First-principles data

Y2ScIn3Se6 (C2/m)
functional: HSE
calculated band gap: 1.0 eV

HfTiMnCo (P4mm)
functional: r²SCAN
shear modulus: 86.5 GPa
Young's modulus: 222 GPa
Poisson ratio: 0.28
density: 9.86 g/cm³
hydrostatic bulk modulus: 168 GPa
universal anisotropy index: 0.49

AgAu2Sc2InO6 (C2/m)
functional: r²SCAN
formation energy: -2.0 eV per atom

YCoAl5 (P4/mmm)
functional: r²SCAN
bulk modulus: 100 GPa

Mg4RuIrSn2 (P-6m2)
functional: r²SCAN
volume: 19 Å³ per atom

Pb2MnSbO8 (C2/m)
functional: r²SCAN
electrons per atom (filled shells, Sb 5s): 0.7
band centre from the Fermi level (filled shells, Sb 5s): -9.26 eV
electrons per atom (filled shells, Sb 5p): 1.0
band centre from the Fermi level (filled shells, Sb 5p): -5.73 eV
electrons per atom (filled shells, O 2p): 5.0
band centre from the Fermi level (filled shells, O 2p): -3.64 eV

CoRuNi4Zn2C2 (I4/mmm)
functional: r²SCAN
formation energy: 0.0 eV per atom

V2Mn3Al (P4/mmm)
functional: r²SCAN
formation energy: -0.3 eV per atom

MgFeSn2 (Cmcm)
functional: r²SCAN
field gradient Vzz (Mg): -1.55 ×10²¹ V/m²
field gradient's asymmetry (Mg): 0.86
quadrupole coupling size (Mg): 7.48 MHz
highest NQR line (Mg): 2.03 MHz
field gradient Vzz (Fe): 3.67 ×10²¹ V/m²
field gradient's asymmetry (Fe): 0.12

SrMgAu2Sn (I-4m2)
functional: HISS
lowest optical phonon at the zone centre (negative if imaginary): 55.11 cm⁻¹

B1 HoN, electron transport
functional: r2SCAN + SOC
remark: The undoped crystal's own electrons and holes change the coefficient by 10 μV/K or more up to 10¹⁸ per cm³ at 600 K and up to 10¹⁹ at 900 K, and the second set's often at heavier doping and lower temperature too. Those values hang on the gap, and on giving electrons and holes the same relaxation time. r2SCAN usually makes a gap too narrow. In the DFT code and without spin-orbit coupling, HSE06 gives these bands a gap of 0.89 eV
Seebeck coefficient at 300 K (doping 1e+18 per cm³): -416 μV/K
Seebeck coefficient at 300 K (doping 1e+19 per cm³): -225 μV/K
Seebeck coefficient at 300 K (doping 1e+20 per cm³): -77 μV/K

Ba2AgAl3 (Cm)
functional: r²SCAN
states at the Fermi level: 0.59 per eV per atom

tin indium tungsten zinc oxide glass (Sn0.52In0.2W0.18Zn0.1O1.98)
functional: r2SCAN+rVV10
remark: a learned potential made the glass
electronic dielectric constant: 4.16
static dielectric constant: 14.8

PtAg6Au (P4/mmm)
functional: r²SCAN
formation energy: 0.0 eV per atom

Ba3In2TeO9 (P-3m1)
functional: r2SCAN shifted to the HSE06 gap
refractive index at long wavelengths: 2.01
electronic permittivity: 4.05
refractive index at 589 nm: 2.08
birefringence at long wavelengths: 0.022
birefringence at 589 nm: 0.041
onset of direct absorption at 1 per μm: 2.67 eV

Na2Ba2UO2S4 (P-1), vacant O site, in the growth that favours it most
functional: r2SCAN with HSE06 band edges
remark: further charges may be stable
formation energy with Fermi level at valence band top (charge +2): -0.34 eV
formation energy with Fermi level at valence band top (charge +1): 0.12 eV
formation energy with Fermi level at valence band top (charge 0): 1.60 eV